First-principles data

## CsRbGeBr3I3 [C2]
GGA-PBEsol results
unit cell volume (Z = 2): 658.5 Å³

## Ta4AlTe4Se4 [F-43m]
GGA-PBEsol results
unit cell volume: 1279 Å³
number of formula units Z: 4

## Mg2Zr2Au2AgZn [P-4m2]
PET-MAD-S 1.6 (machine-learned potential) results
unit cell volume (Z = 1): 147.9 Å³

## LaNi3CuAl [P-6m2]
r²SCAN results
unit cell volume: 90.24 Å³
number of formula units Z: 1
volume per atom: 15.04 Å³

## Sr3MgPd3 [Cmcm]
PET-MAD-S 1.6 (machine-learned potential) results
unit cell volume: 732.0 Å³
number of atoms in the cell: 28

## C6H8N10O11 [P-1]
r2SCAN+rVV10 results
unit cell volume (Z = 2): 681.8 Å³

## Y2AsTe [R-3m]
HSE results
unit cell volume (hexagonal axes, Z = 3): 320.4 Å³

## TiCoSi4 [R-3m]
r²SCAN results
unit cell volume (hexagonal axes, Z = 3): 260.0 Å³

## α-beryllium sulfate
BEEF-vdW results
unit cell volume (12 atoms): 145.2 Å³

## LiH [F-43m]
GGA-PBE results
unit cell volume (8 atoms): 78.88 Å³
volume per atom: 9.860 Å³

## BaAg2Sn2 [I4/mmm]
PBEsol+D3(BJ) results
unit cell volume (10 atoms): 248.4 Å³
volume per atom: 24.84 Å³

## TiCrMn [I4mm]
SCAN+rVV10 results
unit cell volume: 73.81 Å³
number of atoms in the cell: 6

## Ti3IrN [Imma]
r²SCAN results
unit cell volume (20 atoms): 271.4 Å³

## GeAsTe [R3m]
r2SCAN+D4 results
unit cell volume (hexagonal axes, Z = 6): 482.9 Å³

## Nb3Ru6InGa2 [Immm]
r²SCAN results
unit cell volume: 361.0 Å³
number of atoms in the cell: 24
volume per atom: 15.04 Å³

## RbCuHgF6 [Imma]
r²SCAN results
unit cell volume: 554.4 Å³
number of formula units Z: 4

## lead selenite [P21/m]
r2SCAN+rVV10 results
unit cell volume (10 atoms): 155.4 Å³

## ScBiTe3 [P-1]
r²SCAN results
unit cell volume: 687.3 Å³
number of atoms in the cell: 20
volume per atom: 34.37 Å³

## In5P2Sb3 [Imm2]
PET-OMat-S (machine-learned potential) results
unit cell volume: 643.1 Å³
number of atoms in the cell: 20
volume per atom: 32.15 Å³

## TaCuAl [Imma]
SOGGA results
unit cell volume (12 atoms): 169.2 Å³
volume per atom: 14.10 Å³

## Rb4Au7Sn2 [R-3m]
WC results
unit cell volume (hexagonal axes): 1175 Å³
number of atoms in the cell: 39
volume per atom: 30.13 Å³

## ThPdSn [F-43m]
GGA-PBEsol results
unit cell volume: 302.4 Å³
number of atoms in the cell: 12

## Hf4Mo2GaC5 [P63/mmc]
r²SCAN results
unit cell volume (24 atoms): 305.0 Å³

## SrZnGa2S5 [R-3c]
r²SCAN results
unit cell volume (hexagonal axes): 1228 Å³
number of atoms in the cell: 54

## MgSbO2Cl [P21/m]
r2SCAN+rVV10 results
unit cell volume (10 atoms): 160.1 Å³

## L12 Fe3Pt
LDA results
unit cell volume: 45.12 Å³
number of formula units Z: 1

## CSi7 [P-4m2]
r²SCAN results
unit cell volume: 138.8 Å³
number of formula units Z: 1

## PtCu2Al4 [Cmmm]
PET-OMat-S (machine-learned potential) results
unit cell volume (14 atoms): 208.1 Å³

## Ba2Ca2Zn2AsPBi2 [Cm]
r²SCAN results
unit cell volume: 590.3 Å³
number of formula units Z: 2

## AgCuAl2Te4 [I-42m]
optB88-vdW results
unit cell volume: 472.6 Å³
number of formula units Z: 2

## Be4CdZn3Se8 [P3m1]
PET-MAD-S 1.6 (machine-learned potential) results
unit cell volume: 329.8 Å³
number of formula units Z: 1

## Y2CS [C2/m]
HSE results
unit cell volume (Z = 4): 324.2 Å³